1. CuSrSbOSe2 (space group P21/m, No. 11), n-type carriers: HSE06 + SOC Seebeck coefficient at 600 K (doping 1e+18 per cm³) -598 μV/K, Seebeck coefficient at 600 K (doping 1e+19 per cm³) -400 μV/K, Seebeck coefficient at 600 K (doping 1e+20 per cm³) -205 μV/K, Seebeck coefficient at 600 K (doping 1e+21 per cm³) -52 μV/K
2. CsZn2HP2O8 (space group Cmce), electrons: HSE06 + SOC Seebeck coefficient at 600 K (doping 1e+18 per cm³) -495 μV/K, Seebeck coefficient at 600 K (doping 1e+19 per cm³) -300 μV/K, Seebeck coefficient at 600 K (doping 1e+20 per cm³) -125 μV/K
3. Bi2SmO4Cl (space group P4/mmm, No. 123), n-type carriers: HSE Seebeck coefficient at 600 K (doping 1e+18 per cm³) -431 μV/K, Seebeck coefficient at 600 K (doping 1e+19 per cm³) -239 μV/K, Seebeck coefficient at 600 K (doping 1e+20 per cm³) -85 μV/K
4. NdNaS2 (space group R-3m, No. 166), n-type carriers: HSE Seebeck coefficient at 600 K (doping 1e+18 per cm³) -617 μV/K, Seebeck coefficient at 600 K (doping 1e+19 per cm³) -419 μV/K, Seebeck coefficient at 600 K (doping 1e+20 per cm³) -227 μV/K, Seebeck coefficient at 600 K (doping 1e+21 per cm³) -79 μV/K
5. CaBi2PdO6 (space group R3), holes: HSE06 + SOC Seebeck coefficient at 600 K (doping 1e+18 per cm³) 727 μV/K, Seebeck coefficient at 600 K (doping 1e+19 per cm³) 529 μV/K, Seebeck coefficient at 600 K (doping 1e+20 per cm³) 334 μV/K, Seebeck coefficient at 600 K (doping 1e+21 per cm³) 158 μV/K
6. Ag2GeS3 (space group Imm2, No. 44), n-type carriers: HSE06 + SOC Seebeck coefficient at 600 K (doping 1e+18 per cm³) -395 μV/K, Seebeck coefficient at 600 K (doping 1e+19 per cm³) -211 μV/K, Seebeck coefficient at 600 K (doping 1e+20 per cm³) -110 μV/K
7. PdNa2P2O7 (space group C2/c, No. 15), hole carriers: HSE06 + SOC (remark: The holes are so heavy that they may hop rather than move in bands, which the calculation assumes) Seebeck coefficient at 600 K (doping 1e+18 per cm³) 793 μV/K, Seebeck coefficient at 600 K (doping 1e+19 per cm³) 594 μV/K, Seebeck coefficient at 600 K (doping 1e+20 per cm³) 395 μV/K, Seebeck coefficient at 600 K (doping 1e+21 per cm³) 192 μV/K
8. ErO2H2Cl (space group P21/m, No. 11), n-type carriers: HSE Seebeck coefficient at 600 K (doping 1e+18 per cm³) -585 μV/K, Seebeck coefficient at 600 K (doping 1e+19 per cm³) -388 μV/K, Seebeck coefficient at 600 K (doping 1e+20 per cm³) -200 μV/K, Seebeck coefficient at 600 K (doping 1e+21 per cm³) -72 μV/K